Calculated properties

formula, space group, theory, percent a-axis strain at 1% volumetric strain, Δc/c (%) per 1% ΔV/V
Zr3Pd4, "R-3, No. 148", r2SCAN, 0.36, 0.28